DFT results

NiInCo in P3m1, no. 156 | rSCAN | magnetic moment per formula unit: 0.00 μB
Ga$_2$CoFe$_3$Cr$_2$C$_2$ in Fmmm, no. 69 | r2SCAN (remark: another spin order may be lower) | magnetic moment: 11.32 μB per formula unit
BiRh$_2$Sc in Fm$\bar{3}$m, no. 225 | r2SCAN | total magnetic moment: 0.6 μB per formula unit
Ti$_2$RaOTe$_2$ in P4/mmm, no. 123 | r2SCAN | total magnetic moment: 0.00 μB per formula unit
NbTi in Fd$\bar{3}$m, no. 227 | PBE | magnetic moment per formula unit: 0.7 μB
Ba2CrSbSO5 in I4mm | r2SCAN (remark: another spin order may be lower) | magnetic moment: 3.00 μB per formula unit
AuFe$_4$Ti$_5$ in P4/mmm, no. 123 | r2SCAN | net magnetic moment: 0.00 μB per formula unit
Cs2PtC18H18Cl6 in P-3m1 | r2SCAN+rVV10 | total magnetic moment per formula unit: 0.00 μB